{"formula": "Cu3F2S", "sg": "Imm2, no. 44", "xc": "r2SCAN", "visible transmittance T_vis at a film thickness of 10 nm [%]": 66, "width of the energy range where the principal components of Re ε differ in sign [eV]": 0.85, "⟨ε_2^inter⟩ (800–2500 nm)": 4.4}
{"formula": "β-Ga2O3", "sg": "C2/m", "case": "Hf on Ga's site next to interstitial O", "xc": "HSE06", "metastable E(0/+) - E_VBM [eV]": 2.61, "metastable E_CBM - E(0/+) [eV]": 1.57, "metastable E(−/0) - E_VBM [eV]": 2.25, "metastable E_CBM - E(−/0) [eV]": 1.93}